{"formula": "TaGeSi", "sg": "P3212", "xc": "DFT-r2SCAN", "energy above hull [meV/atom]": 84, "cohesive energy [eV/atom]": 5.80, "states at Fermi level [per eV per atom]": 0.40, "unenhanced Sommerfeld coefficient [mJ/(mol K²)]": 2.79, "density [g/cm³]": 10.25, "formation energy with spin-orbit coupling [eV/atom]": -0.299}
{"formula": "Sc2Rh4ZnIn", "sg": "P4/mmm", "xc": "DFT-r2SCAN", "energy above hull [meV/atom]": 5, "cohesive energy [eV/atom]": 5.08, "states at Fermi level [per eV per atom]": 0.33, "unenhanced Sommerfeld coefficient [mJ/(mol K²)]": 6.24, "density [g/cm³]": 9.09}
{"formula": "Zr6RuAl2", "sg": "P-62m", "xc": "DFT-r2SCAN", "energy above hull [meV/atom]": 35, "cohesive energy [eV/atom]": 5.69, "states at Fermi level [per eV per atom]": 1.05, "unenhanced Sommerfeld coefficient [mJ/(mol K²)]": 22.32, "density [g/cm³]": 6.28}
{"formula": "ThCr2Si2-type BaRh2As2", "sg": "I4/mmm", "xc": "DFT-r2SCAN", "energy above hull [meV/atom]": 0.0, "cohesive energy [eV/atom]": 4.67, "states at Fermi level [per eV per atom]": 0.65, "unenhanced Sommerfeld coefficient [mJ/(mol K²)]": 7.70, "density [g/cm³]": 7.65}
{"formula": "MnI2Br5", "sg": "I4", "xc": "r²SCAN+rVV10", "energy above hull [meV/atom]": 96, "cohesive energy [eV/atom]": 2.13, "states at Fermi level [per eV per atom]": 0.26, "unenhanced Sommerfeld coefficient [mJ/(mol K²)]": 4.88, "density [g/cm³]": 4.42, "formation energy with spin-orbit coupling [eV/atom]": -0.413}
{"formula": "Y2Co3Sn5", "sg": "Cmc21", "xc": "DFT-r2SCAN", "energy above hull [meV/atom]": 83, "cohesive energy [eV/atom]": 4.17, "states at Fermi level [per eV per atom]": 0.55, "unenhanced Sommerfeld coefficient [mJ/(mol K²)]": 12.9, "density [g/cm³]": 7.97, "formation energy with spin-orbit coupling [eV/atom]": -0.301}
{"formula": "Au5In", "sg": "Cmmm", "xc": "DFT-r2SCAN", "energy above hull [meV/atom]": 6, "cohesive energy [eV/atom]": 3.34, "states at Fermi level [per eV per atom]": 0.29, "unenhanced Sommerfeld coefficient [mJ/(mol K²)]": 4.08, "density [g/cm³]": 16.83, "formation energy with spin-orbit coupling [eV/atom]": -0.088}
{"formula": "Ca4BiAsN", "sg": "Cmcm", "xc": "r²SCAN+rVV10", "energy above hull [meV/atom]": 102, "cohesive energy [eV/atom]": 3.92, "states at Fermi level [per eV per atom]": 0.43, "unenhanced Sommerfeld coefficient [mJ/(mol K²)]": 7.07, "density [g/cm³]": 4.37, "formation energy with spin-orbit coupling [eV/atom]": -1.170}